Formula, Symmetry, Functional, Computed energy band gap [eV]
TiNbGeC, P63mc, HSE, 0.0
Zr8Ni2AlGa, P422, HSE, 0.0